Within r2SCAN+rVV10, In₂GaBi (P2₁/m) is found to have an absorption cross section per particle volume (C_abs/V) for a small sphere immersed in water, 400 to 700 nm of 6.8 μm²/μm³ and an absorption cross section per particle volume (C_abs/V) for a small sphere immersed in water, 700 to 1350 nm of 1.7 μm²/μm³.

ZnZr₈N₄ (I4/m) was studied in DFT-r2SCAN, where its absorption cross section per particle volume (C_abs/V) for a small sphere immersed in water, 400 to 700 nm equals 18 μm²/μm³ and its absorption cross section per particle volume (C_abs/V) for a small sphere immersed in water, 700 to 1350 nm equals 5.3 μm²/μm³.

Within DFT-r2SCAN, Ca₆Ga₅ (Immm) is found to have an absorption cross section per particle volume (C_abs/V) for a small sphere immersed in water, 400 to 700 nm of 28 μm²/μm³ and an absorption cross section per particle volume (C_abs/V) for a small sphere immersed in water, 700 to 1350 nm of 5.4 μm²/μm³.

Within DFT-r2SCAN, Y4GeP3 (Pm-3m) is found to have an absorption cross section per particle volume (C_abs/V) for a small sphere immersed in water, 400 to 700 nm of 16 μm²/μm³ and an absorption cross section per particle volume (C_abs/V) for a small sphere immersed in water, 700 to 1350 nm of 12 μm²/μm³.

Within DFT-r2SCAN, ZrNb₂Sn (Cmcm) is found to have an absorption cross section per particle volume (C_abs/V) for a small sphere immersed in water, 400 to 700 nm of 14 μm²/μm³ and an absorption cross section per particle volume (C_abs/V) for a small sphere immersed in water, 700 to 1350 nm of 5.1 μm²/μm³.

Within DFT-r2SCAN, YMg₅Ir (Cmcm) is found to have an absorption cross section per particle volume (C_abs/V) for a small sphere immersed in water, 400 to 700 nm of 18 μm²/μm³ and an absorption cross section per particle volume (C_abs/V) for a small sphere immersed in water, 700 to 1350 nm of 3.7 μm²/μm³.

Within DFT-r2SCAN, CaLaNi₄Ge₂ (P6̄m2) is found to have an absorption cross section per particle volume (C_abs/V) for a small sphere immersed in water, 400 to 700 nm of 25 μm²/μm³ and an absorption cross section per particle volume (C_abs/V) for a small sphere immersed in water, 700 to 1350 nm of 6.8 μm²/μm³.

Within DFT-r2SCAN, NiIr₄In₅ (P4/mmm) is found to have an absorption cross section per particle volume (C_abs/V) for a small sphere immersed in water, 400 to 700 nm of 19 μm²/μm³ and an absorption cross section per particle volume (C_abs/V) for a small sphere immersed in water, 700 to 1350 nm of 6.5 μm²/μm³.

Within DFT-r2SCAN, Zr6P2S (C2/m) is found to have an absorption cross section per particle volume (C_abs/V) for a small sphere immersed in water, 400 to 700 nm of 15 μm²/μm³ and an absorption cross section per particle volume (C_abs/V) for a small sphere immersed in water, 700 to 1350 nm of 4.8 μm²/μm³.

La2Pd5Ga3 (Ibam) was studied in DFT-r2SCAN, where its absorption cross section per particle volume (C_abs/V) for a small sphere immersed in water, 400 to 700 nm equals 20 μm²/μm³ and its absorption cross section per particle volume (C_abs/V) for a small sphere immersed in water, 700 to 1350 nm equals 5.5 μm²/μm³.

Sr₂PtAgZn₆ (C2/m) was studied in DFT-r2SCAN, where its absorption cross section per particle volume (C_abs/V) for a small sphere immersed in water, 400 to 700 nm equals 26 μm²/μm³ and its absorption cross section per particle volume (C_abs/V) for a small sphere immersed in water, 700 to 1350 nm equals 4.0 μm²/μm³.

Within DFT-r2SCAN, ScFe4Al (F-43m) is found to have an absorption cross section per particle volume (C_abs/V) for a small sphere immersed in water, 400 to 700 nm of 16 μm²/μm³ and an absorption cross section per particle volume (C_abs/V) for a small sphere immersed in water, 700 to 1350 nm of 5.1 μm²/μm³.